First-principles data

With r2SCAN, we obtain for Na4Np3S8Sc (R-3m) an effective hole mass parallel to the ab plane of 0.84 m0.
Calculations on C10H12CuN2O8S2 (P21/c) with r2SCAN+rVV10 yield a C 2p electron count per atom (filled states) of 2.8, a band center ε_2p − E_VBM of occupied C states of -5.19 eV, an O 2p electron count per atom (filled states) of 4.9, a band center ε_2p − E_VBM of occupied O states of -3.66 eV, a S 3p electron count per atom (filled states) of 1.5 and a band center ε_3p − E_VBM of occupied S states of -7.07 eV.